{"compound": "Zr2ZnAs", "space_group": "P21/m", "system": "(20-1) surface", "method": "r2SCAN meta-GGA", "work function [eV]": 4.00}
{"compound": "ZrUSe4", "space_group": "C2/m", "method": "r2SCAN+rVV10", "field gradient Vzz (Zr) [×10²¹ V/m²]": -2.77, "field gradient's asymmetry (Zr)": 0.51, "quadrupole coupling size (Zr) [MHz]": 11.8, "highest NQR line (Zr) [MHz]": 3.38}
{"compound": "SnAuNb4B2", "space_group": "P-6m2", "method": "r2SCAN meta-GGA", "mean Bader charge (Nb) [e]": 1.23, "mean Bader charge (Au) [e]": -1.05, "mean Bader charge (Sn) [e]": -0.62, "mean Bader charge (B) [e]": -1.63}
{"compound": "C6H11NSe5", "space_group": "P1", "method": "PBE0", "calculated smallest direct gap [eV]": 3.095}
{"compound": "LaPt2SbAs", "space_group": "P4/nmm", "method": "r2SCAN meta-GGA", "field gradient Vzz (La) [×10²¹ V/m²]": -4.20, "field gradient's asymmetry (La)": 0.00, "quadrupole coupling size (La) [MHz]": 20.9, "highest NQR line (La) [MHz]": 4.48, "field gradient Vzz (Sb) [×10²¹ V/m²]": 0.74, "field gradient's asymmetry (Sb)": 0.00}
{"compound": "NpYCs2O6", "space_group": "R-3m", "system": "237Np Mössbauer effect", "method": "r2SCAN meta-GGA", "mean isomer shift against NpAl2 [mm/s]": -81}
{"compound": "C2/m As2Te3(201) on P63/mmc WS2(0001)", "method": "r2SCAN+rVV10", "work of separation [J/m²]": 0.23, "shortest distance across [Å]": 3.38, "interface dipole [eV]": -0.07}
{"compound": "PdTaTe5", "space_group": "Cmcm", "method": "r2SCAN+rVV10", "permittivity at 633 nm (ε1)": 0.94, "permittivity at 633 nm (ε2)": 15}
{"compound": "Ac2SeF4", "space_group": "R-3m", "method": "r2SCAN meta-GGA", "formation energy [eV per atom]": -4.10}
{"compound": "strontium pernitride", "space_group": "I4/mmm", "method": "r2SCAN+rVV10", "density [g/cm³]": 4.21, "energy above competing phases [meV/atom]": -204, "cohesive energy [eV/atom]": 4.58, "states at Fermi level [per eV per atom]": 0.06}
{"compound": "RhPd3Zn4", "space_group": "Pmmm", "method": "r2SCAN meta-GGA", "remark": "metallic, and in good metals electrons carry most of the heat", "bulk over shear modulus": 2.62, "longitudinal sound speed [km/s]": 4.98, "transverse sound speed [km/s]": 2.50, "mean sound speed [km/s]": 2.81, "Debye temperature [K]": 349, "minimum lattice thermal conductivity [W/(m K)]": 0.97}
{"compound": "CaMgPd2Ga2", "space_group": "P-3m1", "method": "r2SCAN meta-GGA", "lattice constant a [Å]": 4.377, "lattice constant c [Å]": 6.877}
{"compound": "ordered CdTe0.25Se0.75", "space_group": "R3m", "system": "Ho substitutional on Cd, 3a site, fractional coordinates 0, 0, 0.49, growth limit where the defect forms most readily", "method": "r2SCAN+rVV10 with HSE06 band edges", "formation energy with Fermi level in mid gap [eV]": 0.63}
{"compound": "PtIrCaSi2", "space_group": "I-4m2", "method": "r2SCAN meta-GGA", "plasma frequency [eV]": 4.23, "rms Fermi velocity [×10⁵ m/s]": 5.96, "resistivity times mean free path [×10⁻¹⁶ Ω m²]": 17.1, "lowest plasma frequency [eV]": 4.05, "highest plasma frequency [eV]": 4.56, "resistivity times mean free path along best axis [×10⁻¹⁶ Ω m²]": 15.9}
{"compound": "tungsten sulfide selenide", "space_group": "P-6m2", "system": "hole carriers", "method": "HSE06 + spin-orbit coupling", "Seebeck coefficient at 600 K (doping 1e+18 per cm³) [μV/K]": 542, "Seebeck coefficient at 600 K (doping 1e+19 per cm³) [μV/K]": 345, "Seebeck coefficient at 600 K (doping 1e+20 per cm³) [μV/K]": 160, "Seebeck coefficient at 600 K (doping 1e+21 per cm³) [μV/K]": 46}
{"compound": "GaIn4Ag7", "space_group": "C2/m", "method": "r2SCAN meta-GGA", "unscreened plasma energy of free electrons [eV]": 5.59, "least unscreened plasma energy over polarisations [eV]": 4.61, "lowest plasmon [eV]": 9.73, "plasmonic quality −ε1/ε2 at 633 nm": 0.83, "sunlight absorbed by an opaque piece [%]": 23, "daylight through a 10 nm film [%]": 18}
{"compound": "UNa4O5", "space_group": "I4/m", "method": "LAK", "calculated band gap [eV]": 2.49}
{"compound": "SnNa2GeBr6", "space_group": "R3", "method": "r2SCAN+rVV10", "static dielectric constant": 10.6}
{"compound": "Ti4CuAl3", "space_group": "Pmma", "method": "r2SCAN meta-GGA", "mean Bader basin volume (Ti) [Å³]": 12.6, "mean Bader basin volume (Cu) [Å³]": 19.0, "mean Bader basin volume (Al) [Å³]": 18.7}
{"compound": "maricite NaMnPO4", "space_group": "Pnma", "method": "r2SCAN+U shifted to the HSE06 gap", "onset of direct absorption at 1 per μm [eV]": 5.96, "calculated onset above band gap [eV]": 1.00, "onset of direct absorption at 10 per μm [eV]": 7.37, "direct absorption at 589 nm [per μm]": 0.00, "efficiency of an ideal solar cell 0.5 μm thick by direct absorption [%]": 0.0}
{"compound": "InAuNiZr", "space_group": "F-43m", "method": "r2SCAN meta-GGA", "colour CIELAB (L*)": 73, "colour CIELAB (a*)": -5, "colour CIELAB (b*)": -2, "colour CIELAB (C*)": 5}
{"compound": "PtTi4S8", "space_group": "C2/m", "system": "(31-2) surface, ending in half a plane of Pt over 2 S", "method": "r2SCAN meta-GGA", "work function [eV]": 5.25}
{"compound": "Mn3ScGe2", "space_group": "P63/mmc", "method": "r2SCAN + spin-orbit coupling", "orbital moments (spins along a, Sc) [μB]": -0.003}
{"compound": "MoSi12As6", "space_group": "R-3", "system": "(0001) surface", "method": "r2SCAN meta-GGA", "work function [eV]": 3.68}
{"compound": "Ba2ZnSn2", "space_group": "C2/m", "method": "r2SCAN meta-GGA", "states at the Fermi level [per eV per atom]": 0.49}
{"compound": "Ir4Zn5", "space_group": "I4/mmm", "system": "(110) surface, 16.9 Å film", "method": "HSE06 hybrid DFT", "remark": "doubtful: it includes the strain energy of another functional's geometry", "surface energy [J/m²]": 2.40}
{"compound": "Sc3HfCo8", "space_group": "R3m", "method": "r2SCAN meta-GGA", "electrons per atom (filled shells, Sc 3d)": 2.0, "band centre from the Fermi level (filled shells, Sc 3d) [eV]": -2.27, "electrons per atom (filled shells, Hf 5d)": 3.2, "band centre from the Fermi level (filled shells, Hf 5d) [eV]": -2.67, "electrons per atom (filled shells, Co 3d)": 7.8, "band centre from the Fermi level (filled shells, Co 3d) [eV]": -2.45}
{"compound": "NpSbSe4", "space_group": "C2/m", "method": "r2SCAN+rVV10", "net magnetic moment [μB per atom]": 0.00}
{"compound": "Ti2Co", "space_group": "I4/mmm", "system": "at 2 GPa", "method": "r2SCAN meta-GGA", "density of states within about 0.2 eV of the Fermi level [states/eV per atom]": 0.762, "mean Fermi velocity [10⁵ m/s]": 3.406, "spin polarisation near the Fermi level [%]": 2.03, "largest spin moment on one atom [μB]": 1.225}
{"compound": "β-stannous sulfide", "space_group": "Cmcm", "system": "hole carriers", "method": "HSE06 + spin-orbit coupling", "highest power factor over relaxation time (300 K) [×10¹⁰ W/(m K² s)]": 7.1, "highest power factor over relaxation time (600 K) [×10¹⁰ W/(m K² s)]": 22, "highest power factor over relaxation time (900 K) [×10¹⁰ W/(m K² s)]": 41}
{"compound": "Sr2YNbO6", "space_group": "P21/c", "method": "HSEsol", "lattice constant a [Å]": 5.744, "lattice constant b [Å]": 5.831, "lattice constant c [Å]": 9.961, "cell angle β [degrees]": 125.00}
{"compound": "γ-CuI", "space_group": "F-43m", "method": "RPBE", "formation energy [eV per atom]": -0.13, "lab value": "formation enthalpy -67.8 kJ/mol (marshite, 298 K)"}